| Formula | Method | Remark | Result |
|---|---|---|---|
| F-43m ZnS(110) on F-43m GaP(110) | r²SCAN+rVV10 | this method missed its lab check | conduction-band edge of ZnS above that of GaP 0.05 eV |
| F-43m ZnTe(110) on Fm-3m PbTe(100) | r²SCAN+rVV10 with HSE06 band edges | - | conduction-band edge of ZnTe above that of PbTe 1.43 eV |